Computed values

15R-ZnS (R3m) | r2SCAN | unit cell volume (hexagonal axes): 587.0 Å³ | number of atoms in the cell: 30
Rb2CaCl4 (I4/mmm) | r2SCAN | cell volume V: 469.0 Å³ | number of formula units Z: 2 | volume per atom: 33.50 Å³